PBEsol, harmonic, at constant volume gives SrRh2B2 in I4/mmm an isochoric heat capacity at T = 298 K from harmonic lattice dynamics (DFT-PBEsol) of 101.5 J/(mol K).
a learned potential, quasi-harmonic to first order, at constant pressure, on a structure that the potential relaxed and DFT didn't gives Zn2V3IO12 in P21 a molar heat capacity Cp at 300 K using a machine-learning force field of 337 J/(mol K).
a learned potential, harmonic, on a structure that the potential relaxed and DFT didn't gives SrCa2Br6 in Pbcn a first phononic band gap edge ratio from a machine-learned interatomic potential (upper/lower, 1 when there is no gap) of 1.04, a MLIP zero-point energy E_ZPE of 20.9 meV atom⁻¹ and a vibrational entropy at 298 K by a learned potential of 407.7 J/(mol K).
PET-OMAD, quasi-harmonic to first order, at constant pressure, on a structure that the potential relaxed and DFT didn't gives LiCu3Zn2 in P-3m1 a molar heat capacity Cp at 300 K using a machine-learning force field of 144.0 J/(mol K).
PBEsol predicts that antiperovskite Ca3NBi has a lowest ω_opt(Γ) (< 0 if imaginary) of 101.1 cm-1, an orientation-averaged linear thermal expansion coefficient αL(300 K) of 13.14 ×10⁻⁶ K⁻¹, a Grüneisen γ(300 K) of 1.400, an isobaric heat capacity Cp at T = 300 K of 116.00 J/(mol K) and a S(298.15 K) of 158.95 J/(mol K).
PBEsol, quasi-harmonic to first order, at constant pressure gives NaDyPb2 in P4/mmm a PBEsol specific heat at constant pressure at 300 K of 103.2 J/(mol K).
PET-OMAD-S (machine-learned potential) predicts that hexagonal-diamond Ge (pressure: 3 GPa) has a lowest ω_opt(Γ) (< 0 if imaginary) of 51.40 cm-1, an orientation-averaged linear thermal expansion coefficient αL(300 K) of 1.233 ×10⁻⁶ K⁻¹, a CTE perpendicular to c at 300 K of 2.779 ×10⁻⁶ K⁻¹, a c-axis coefficient of thermal expansion (CTE) at 300 K of -1.858 ×10⁻⁶ K⁻¹, a Grüneisen γ(300 K) of 0.167 and an isobaric heat capacity Cp at T = 300 K of 23.02 J/(mol K). When Ge (Fd-3m) at ambient pressure is measured, the linear thermal expansion coefficient is 6.1 10⁻⁶/K (273 to 373 K) and the Grüneisen parameter is 0.7 (single crystal, from expansion and compressibility). When Ge (diamond cubic, Fd-3m) at ambient pressure is measured, the linear thermal expansion coefficient is 5.7 10⁻⁶/K (298 K). When Ge (diamond, Fd-3m) at ambient pressure is measured, the heat capacity is 22.5 J/(mol K) (273 to 373 K).
PET-OMAD-S (machine-learned potential) gives SrAuSb in P6_3/mmc a S(298.15 K) of 142.74 J/(mol K).
PET-OMAD-S (machine-learned potential) predicts that rock-salt SrS in Fm-3m has an orientation-averaged linear thermal expansion coefficient αL(300 K) of 14.33 ×10⁻⁶ K⁻¹, a Grüneisen γ(300 K) of 1.501, an isobaric heat capacity Cp at T = 300 K of 48.26 J/(mol K) and a S(298.15 K) of 68.86 J/(mol K). In the lab, it shows a linear thermal expansion coefficient of 14 10⁻⁶/K (rock salt, 298 K), a heat capacity of 11.64 cal/(mol K) (293 K) and a standard entropy of 16.3 cal/(mol K) (298.15 K, low-temperature calorimetry).
PBEsol, quasi-harmonic to first order, at constant pressure gives MgAlSiN3 in P21 a PBEsol specific heat at constant pressure at 300 K of 93.6 J/(mol K).
PBEsol gives B2 TiRu in Pm-3m an orientation-averaged linear thermal expansion coefficient αL(300 K) of 6.390 ×10⁻⁶ K⁻¹, a Grüneisen γ(300 K) of 1.671, an isobaric heat capacity Cp at T = 300 K of 46.16 J/(mol K) and a S(298.15 K) of 52.26 J/(mol K).
harmonic phonons (r²SCAN+U, with PBE+U's Born charges) predicts that Ruddlesden-Popper Sr2MnO4 has a ⟨ωph⟩ (r2SCAN+U) of 316 cm-1, a maximum phonon frequency ω_max calculated with r²SCAN+U of 782 cm-1, a r2SCAN+U ZPE of 58.7 meV atom⁻¹ and a r2SCAN+U harmonic constant-volume heat capacity at 298 K of 141.4 J/(mol K).
PBEsol predicts that LiBiSe2 in R-3m has a lowest ω_opt(Γ) (< 0 if imaginary) of 70.52 cm-1, an orientation-averaged linear thermal expansion coefficient αL(300 K) of 23.96 ×10⁻⁶ K⁻¹, a CTE perpendicular to c at 300 K of 22.13 ×10⁻⁶ K⁻¹, a c-axis coefficient of thermal expansion (CTE) at 300 K of 27.62 ×10⁻⁶ K⁻¹, a Grüneisen γ(300 K) of 1.741 and an isobaric heat capacity Cp at T = 300 K of 99.92 J/(mol K).
PBEsol, quasi-harmonic to first order, at constant pressure, with the electrons' part, if any gives Zr5CdPb3 in P63/mcm a PBEsol specific heat at constant pressure at 300 K of 225.0 J/(mol K).
PBEsol predicts that LiRhIn2 in Fm-3m has a lowest ω_opt(Γ) (< 0 if imaginary) of 141.5 cm-1, an orientation-averaged linear thermal expansion coefficient αL(300 K) of 15.11 ×10⁻⁶ K⁻¹, a Grüneisen γ(300 K) of 2.027, an isobaric heat capacity Cp at T = 300 K of 96.28 J/(mol K) and a S(298.15 K) of 140.84 J/(mol K).
PBEsol, harmonic predicts that ZrNi2Zn in Fm-3m has a PBEsol first phonon gap edge ratio (upper/lower, 1 if gapless) of 1.1, a phonon zero-point energy (ZPE) with the PBEsol functional of 28.7 meV atom⁻¹, a phonon entropy at 298 K calculated with the PBEsol functional of 140.0 J/(mol K) and an isochoric heat capacity at T = 298 K from harmonic lattice dynamics (DFT-PBEsol) of 94.8 J/(mol K).